First-principles data

| Crystal | Functional | Free energy of segregation to grain boundaries [eV] | Segregation energy at the deepest site [eV] | Volume added per dissolved atom [Å³] |
|---|---|---|---|---|
| Pb in Cu at 500 K | DFT (r2SCAN) | -0.897 | -1.33 | 14.3 |
| Br in the Ir matrix (T = 400 K) | DFT (r2SCAN) | -1.852 | -2.271 | 5.368 |
| Ge in Cu at 650 K | DFT (r2SCAN) | -0.386 | -0.565 | 3.68 |
| Tc in Co at 400 K | DFT (r2SCAN) | -0.425 | -0.774 | 4.369 |